DFT results

Q: What does r2SCAN+rVV10 give for Au2TcI6 [R-3, #148]?
A: The largest atomic magnetic moment is 2.15 Bohr magnetons, the J_s is 0.00 T and the magnetic energy difference ΔE = E_other − E_FM (lowest-energy other order) is -28.1 meV per magnetic atom.

Task: estimate the r²SCAN result for LaAuAs [P4/nmm].
Answer: formation energy per atom -0.96 eV atom⁻¹

Q: What does PBEsol give for Sc4Ni3PdSb4 [P-43m]?
A: The polycrystalline shear wave velocity is 3.068 km s⁻¹ and the elastic-constant Debye temperature T_D is 380.6 K.

Task: estimate the LDA+SOC result for antiperovskite La3AlN [Pm-3m] (on the lattice of La3InN).
Answer: electronic DOS in a window of about ±0.2 eV centered on the Fermi energy 0.542 states/eV per atom